r²SCAN+U run on ordered Sr3.5Ca0.5MnFe3O12 [Amm2] finished: quadrupole coupling size (Mn) = 9.65 MHz, highest NQR line (Mn) = 2.89 MHz
r2SCAN run on LiTiO(AsO4) [Pnma] finished: mean phonon frequency (Li) = 301 cm-1, mean phonon frequency (Ti) = 337 cm-1, mean phonon frequency (As) = 338 cm-1, mean phonon frequency (O) = 460 cm-1
PET-MAD-S 1.6 (machine-learned potential) run on Mg7Sn [Fm-3m] finished: longitudinal speed of sound in a polycrystal = 5.085 km/s, transverse speed of sound in a polycrystal = 2.770 km/s, elastic Debye temperature = 324.3 K
vdW-DF2 run on pentacopper silicide (Cu5Si) [C2/m], on the lattice of Cu5Ge finished: calculated band gap = 0.0 eV
r²SCAN with HSE06 band edges run on SrV2O6 [C2/m], W on V's site (remark: further charges may be stable; The perfect crystal gains by a distortion that a defect or a carrier set off in another calculation, so it is probably unstable at 0 K, and these numbers are for the undistorted form) finished: zero phonon line (hole capture at charge 0) = 3.14 eV, relaxation energy (hole capture at charge 0) = 0.72 eV, mean phonon energy (hole capture at charge 0) = 81 meV, lower bound on the Huang Rhys factor (hole capture at charge 0) = 8.8, classical barrier to nonradiative capture (hole capture at charge 0) = 2.05 eV, emission peak if radiative (hole capture at charge 0) = 2.43 eV
r2SCAN run on NiRh6Ir5 [Cmmm] finished: electrons per atom (filled shells, Ni 3d) = 8.8, band centre from the Fermi level (filled shells, Ni 3d) = -1.81 eV, electrons per atom (filled shells, Rh 4d) = 8.1, band centre from the Fermi level (filled shells, Rh 4d) = -3.37 eV, electrons per atom (filled shells, Ir 5d) = 7.8, band centre from the Fermi level (filled shells, Ir 5d) = -3.77 eV
HSE06 run on CaNiRuAs2 [I-4m2] finished: calculated band gap = 0.0 eV
r2SCAN run on Sr4ScIn5 [P4/mmm] finished: reflectance (450 nm) = 54 %, reflectance (550 nm) = 58 %, reflectance (633 nm) = 60 %, reflectance (650 nm) = 60 %
r²SCAN+SOC run on Ba2PdZn4Ge3 [C222], Ga substituting for Zn (site 3 of 3), 1 in 12 finished: density of states within about 0.4 eV of the Fermi level = 0.276 states/eV per atom
r2SCAN run on LaAuGaAl2 [Imm2] finished: volume = 21 Å³/atom
r²SCAN-L run on C4H12Cl2CuN20 [P4nc] finished: largest spin moment on one atom = 0.638 μB
HSE06 run on hafnium silicate (HfSiO4) [I41/amd], F_{O}-Ti_{Hf} complex (remark: some electrons of F_O–Ti_Hf(-4) may be the host's own; the host may rearrange around F_O(-1)) finished: binding energy (positive if they attract) (F_O(-1) + Ti_Hf(-2) + e⁻ → F_O–Ti_Hf(-4)) = -0.83 eV
r2SCAN run on ordered Si1.5Sn0.5C [P3m1], -0.75% biaxial strain in the (0001) plane finished: lattice constant a = 3.448 Å, lattice constant c = 17.56 Å, density = 4.169 g/cm³, mean distance to the nearest neighbour = 2.014 Å, shortest distance from Sn to its first shell of neighbours = 2.143 Å, longest distance from Sn to its first shell of neighbours = 2.211 Å
r2SCAN run on Li3Er2ScSe6 [C2/m] finished: energy of formation = -1.9 eV/atom
PBEsol run on Mn2CoPt2Pd3 [Amm2], at 10 GPa finished: net moment = 1.2 μB/atom
r²SCAN+rVV10 run on SnAs4Se7 [P-3m1] finished: distance to the next valence band = 0.23 eV
HSE06 + spin-orbit coupling run on GaSb–InAlAs (In content 68.75%) heterointerface on GaSb(001) finished: electron barrier from the first layer into the second = -0.494 eV, hole barrier from the first layer into the second = 0.609 eV, calculated first layer's gap = 0.589 eV, calculated second layer's gap = 0.704 eV
r²SCAN+U+rVV10 run on Cs3W2Cl9 [P63/mmc], at 300 K finished: lattice thermal conductivity = 0.58 W/(m K), isotopically pure lattice thermal conductivity = 0.59 W/(m K), lattice thermal conductivity in 100 nm grains = 0.49 W/(m K), lattice thermal diffusivity = 0.43 mm²/s, isochoric heat capacity = 1.35 MJ/(m³ K), heat capacity weighted anharmonic linewidth percent of frequency = 4.7
r2SCAN run on Y2MnFeO6 [P21/c] finished: density = 5.71 g/cm³, energy above competing phases = 14 meV/atom, cohesive energy = 6.23 eV/atom
r2SCAN run on gadolinium dioxymonocyanamide (Gd2O2(CN2)) [P-3m1] finished: gap slope with pressure = 39.9 meV/GPa, calculated gap slope with log volume = -4.93 eV, log moment slope with log volume = 0.02, hydrostatic bulk modulus = 124 GPa
r²SCAN+rVV10 run on Ca2InAlSe5 [Cmc21] finished: isochoric specific heat at 298 K = 0.344 J/(g K)
r²SCAN with HSE06 band edges run on Ba3As2P4O16 [C2/c], Ge on As's site, in the growth that favours it most finished: formation energy with Fermi level at valence band top (charge 0) = 2.22 eV, formation energy with Fermi level at valence band top (charge -1) = 4.41 eV
r2SCAN run on Sc4Pd2CuIn [R-3m] finished: unscreened plasma energy of free electrons = 4.17 eV, least unscreened plasma energy over polarisations = 4.09 eV, lowest plasmon = 12.49 eV, plasmonic quality −ε1/ε2 at 633 nm = 0.10, sunlight absorbed by an opaque piece = 43 %, daylight through a 10 nm film = 48 %
r2SCAN run on CrMnSb2O8 [Cmmm], (100)-oriented surface, 9.6 Å film (remark: not the ground state) finished: mean distance to the nearest neighbour = 1.947 Å, distance between the film's outermost nuclei = 8.684 Å, shortest distance between two atoms = 1.827 Å
r2SCAN run on CaHf4Ir5 [P4/mmm] finished: reflectance (450 nm) = 34 %, reflectance (550 nm) = 38 %, reflectance (633 nm) = 49 %, reflectance (650 nm) = 51 %
r²SCAN+rVV10 shifted to the HSE06 gap run on CsSb2S4 [P-1] finished: calculated onset above band gap = 0.51 eV, onset of direct absorption at 10 per μm = 2.74 eV, direct absorption at 589 nm = 0.00 per μm, efficiency of an ideal solar cell 0.5 μm thick by direct absorption = 11.0 %
r²SCAN+rVV10 run on Ca2MgSn3Te6 [C2/m] finished: energy above hull = 62 meV/atom, cohesive energy = 3.53 eV/atom, density = 5.41 g/cm³, formation energy with spin-orbit coupling = -0.881 eV/atom
r2SCAN run on LaIr2B2C [I4/mmm] finished: field gradient Vzz (La) = 1.18 ×10²¹ V/m², field gradient's asymmetry (La) = 0.00, quadrupole coupling size (La) = 5.86 MHz, highest NQR line (La) = 1.26 MHz, field gradient's asymmetry (B) = 0.00
r2SCAN run on La3PtIn11 [P4/mmm] finished: bulk modulus = 62 GPa
N12 run on La2Rh2In3 [C2/m], (100)-oriented surface, 9.4 Å film (remark: doubtful: it includes the strain energy of another functional's geometry) finished: surface energy = 1.0 J/m2
vdW-DF-cx run on La2Ir2Pt4Zn [C2/m] (remark: doubtful: it includes the strain energy of another functional's geometry) finished: energy of formation = -0.6 eV/atom
r2SCAN run on Gd3BiO7 [P-1] finished: shear modulus = 71.9 GPa, Young's modulus = 185 GPa, Poisson ratio = 0.29, density = 8.34 g/cm³, hydrostatic bulk modulus = 146 GPa, universal anisotropy index = 0.06